At the r2SCAN+rVV10 level, NaCr4Rh(CO)20(C2HNF2)3(CN)F2 (P1) shows a magnetic moment of 3.00 μB per formula unit.
According to r²SCAN, MnIr2 (Cm) has a magnetic moment of 0.00 μB per formula unit.
According to PBEsol+SOC, Mn3Ni (I4/mmm) (remark: doubtful) has a magnetic moment of 1.28 μB per formula unit.
At the r2SCAN+U level, CrF₂ (#229) shows a magnetic moment of 0.00 μB per formula unit.
According to r2SCAN+rVV10, InZrTe (#129) has a magnetic moment of 0.00 μB per formula unit.
According to r²SCAN, MgPt₃O₆ (#65) has a magnetic moment of 0.00 μB per formula unit.
At the SCAN level, HfNbO₄ (#4) (remark: the magnetic order is undecided) shows a magnetic moment of 1.00 μB per formula unit.
At the r²SCAN level, Sc₄MoN₄ (#99) shows a magnetic moment of 0.00 μB per formula unit.
According to rVV10, MnFe₂Co₄Pt₂ (#156) (remark: another spin order may be lower) has a magnetic moment of 13.82 μB per formula unit.
According to LDA, Cr3MnSe8 (R-3m) has a magnetic moment of 9.59 μB per formula unit.
At the r²SCAN level, Cs2SrTa2O7 (C2/c) shows a magnetic moment of 0.00 μB per formula unit.
At the r²SCAN level, ZrSnSe₄ (#10) shows a magnetic moment of 0.00 μB per formula unit.
According to r2SCAN+rVV10, Cs₃MgBr₄Cl (#140) has a magnetic moment of 0.00 μB per formula unit.
According to r²SCAN, FeIr₄Al₂B (#38) (remark: the magnetic order is undecided) has a magnetic moment of 4.23 μB per formula unit.
At the r2SCAN+rVV10 level, Pb₂BrCl₃ (#224) shows a magnetic moment of 0.00 μB per formula unit.
At the r2SCAN+U+rVV10 level, Ba2VCl6 (P21/c) shows a magnetic moment of 0.00 μB per formula unit.
According to GGA-PBEsol, PtCuCo (#216) (remark: another spin order may be lower) has a magnetic moment of 2.31 μB per formula unit.
According to r²SCAN, Dy₅Ni₂Sb (#140) (remark: 4f moments left out) has a magnetic moment of 0.00 μB per formula unit.
According to r2SCAN+rVV10, HfH₂Te (#166) has a magnetic moment of 0.00 μB per formula unit.
At the r2SCAN+rVV10 level, CsYMnTe₃ (#63) shows a magnetic moment of 0.00 μB per formula unit.
According to r2SCAN+rVV10, CsLiTe (#129) has a magnetic moment of 0.00 μB per formula unit.
According to r2SCAN+rVV10, Ge₂TeSe (#166) has a magnetic moment of 0.00 μB per formula unit.
At the r2SCANh level, CsInSiO₄ (#148) shows a magnetic moment of 0.00 μB per formula unit.
At the LDA level, monoclinic Cr3Se4 (C2/m) shows a magnetic moment of 9.76 μB per formula unit.